[MACE-MPA-0 (machine-learned potential)] AlInPSb (space group P-4m2): unit cell volume = 221.8 Å³, number of atoms in the cell = 8, volume per atom = 27.72 Å³
[r2SCAN meta-GGA] Rh2IrPt6 (space group P-1): unit cell volume (9 atoms) = 134.0 Å³
[r2SCAN meta-GGA] Ru3NiSr2Ge4 (space group C222): unit cell volume = 378.1 Å³, number of formula units Z = 2
[WC] LaPdSi (space group I41md): unit cell volume (12 atoms) = 263.5 Å³
[SevenNet-l3i5 (machine-learned potential)] Mn8Ir (space group I4/mmm) (remark: not the ground state): unit cell volume = 210.1 Å³, number of formula units Z = 2
[r2SCAN meta-GGA] CoTiGe (space group Pnma): unit cell volume (12 atoms) = 164.4 Å³
[r2SCAN meta-GGA] Fe5HoP3 (space group Pnma): unit cell volume (36 atoms) = 474.8 Å³
[r2SCAN+U] Ni8O9 (space group P-1): unit cell volume = 160.5 Å³, number of formula units Z = 1
[DFT (PBEsol)] GaAu (space group Pnma): unit cell volume (Z = 4) = 139.0 Å³
[MACE-MPA-0 (machine-learned potential)] FeCr3 (space group R-3m): unit cell volume (hexagonal axes) = 140.2 Å³, number of atoms in the cell = 12
[r2SCAN meta-GGA] CaY (space group P3m1): unit cell volume = 151.2 Å³, number of formula units Z = 2
[MACE-MPA-0 (machine-learned potential)] CrWVN3 (space group P3m1): unit cell volume (Z = 1) = 54.18 Å³